DFT results

SrPt2As2 (P21/c) was studied in DFT (r2SCAN), where its average Bader volume of Sr equals 17.7 Å^3, its average Bader volume of Pt equals 22.6 Å^3 and its average Bader volume of As equals 18.7 Å^3.

Cu3Au2Al2 (C2/m) was studied in DFT (r2SCAN), where its ρ × λ (worst axis) equals 13.0 ×10⁻¹⁶ Ω m².